Simulation summary

crystal; space group; system; functional; remark; result
Ba3HgMn2(SO4)6; P312; -; r²SCAN+U; -; "G 22 GPa; elastic modulus 53 GPa"
KNaPtF6; P312; -; r²SCAN; -; "in-plane (ab) electron effective mass 16 mₑ; me* along c 9.3 mₑ"
LuPtAs; P63/mmc; -; r²SCAN; -; "L* 71; a* coordinate in CIELAB color space 6; b* value 3; C* 7"
Ba3CoScO6; R-3c; T = 300 K; r²SCAN+U; -; "Λ_median of heat-carrying phonons 27 nm; median phonon group velocity (heat-carrying modes) 2.9 km/s; median lifetime of heat-carrying phonons 11 ps"
Sc3Ag2Al; P-3m1; -; r²SCAN; -; ρλ product along [001] 22.29 10⁻¹⁶ Ω m²
PtAu3In2; C2/m; (100) face, 19.0 Å thick layer; GGA-PBEsol; -; surface energy 1.1 J m-2
Lu2Mo3O12; C2/c; -; r²SCAN; -; "Pugh's ratio B/G 2.19; longitudinal speed of sound 4.67 km/s; transverse speed of sound 2.49 km/s; average acoustic velocity 2.78 km/s; Debye temp. 353 K; theoretical minimum κL 0.98 W m⁻¹ K⁻¹"
LaCuF6; R-3; -; GGA-PBEsol; doubtful; average electron effective mass 1.87 mₑ
P-1 HfZrO4(001) [baddeleyite (001)] on Cmcm CsCuO(100); -; -; r²SCAN+rVV10; -; "ideal work of separation 1.14 J m-2; minimum atom–atom distance between film and substrate 2.10 Å; interface dipole potential 2.71 eV"
Ba2Cu2HfSe5; C2/m; (10-1) face, top layer Cu, then Se; r²SCAN+rVV10; -; computed surface band gap 0.21 eV
Ag3In2Sn; Cmcm; -; r²SCAN; -; "mean net atomic charge of Ag from Bader analysis -0.30 e; mean net atomic charge of In from Bader analysis 0.35 e; mean net atomic charge of Sn from Bader analysis 0.20 e"
Zr3BSe2; Fddd; -; r²SCAN; -; density of states at the Fermi level 0.26 per eV per atom
Mg2CuSi; Amm2; -; r²SCAN; -; "plasma energy 6.29 eV; RMS Fermi velocity 9.36 ×10⁵ m/s; interconnect figure of merit ρλ 12.7 ×10⁻¹⁶ Ω m²; smallest principal plasma frequency 4.83 eV; highest plasma frequency ωp in any direction 8.08 eV; figure of merit ρλ along the optimal transport axis 8.57 ×10⁻¹⁶ Ω m²"
TiGaAl2; I4/mmm; -; r²SCAN; -; "mean Ti Bader volume 11.6 Å3; mean Ga Bader volume 19.2 Å3; mean Al Bader volume 15.8 Å3"
TiNbC2; R3m; -; RPA@r²SCAN; -; E_f -0.6 eV atom⁻¹
TiVMnCo; P4mm; -; r²SCAN; -; E_f -0.2 eV atom⁻¹